DFT results

Compound  Symmetry  System  Functional  Cell volume per atom [A^3/atom]
Ca<sub>3</sub>Cu<sub>8</sub>Ga  R3m, no. 160  -  r²SCAN  15.9
BSnTi<sub>3</sub>  Pm-3m, no. 221  -  r²SCAN  15.9
Ag<sub>3</sub>NaO<sub>6</sub>Si<sub>2</sub>  Pca2<sub>1</sub>, no. 29  -  r2SCAN+rVV10  13.1
Sc<sub>0.9</sub>Y<sub>0.1</sub>VO<sub>4</sub>  I4<sub>1</sub>/a, no. 88  substitutionally disordered alloy  r²SCAN  10.6
TiV<sub>4</sub>  P4<sub>2</sub>/mnm, no. 136  -  r²SCAN  14.3
LiTiRhSn  F-43m  -  optPBE-vdW  15.7
Ba3Ag3InTe6  Cmc21  -  r2SCAN+rVV10  32.9
LaMg2In  P4/mmm  -  r²SCAN  27.4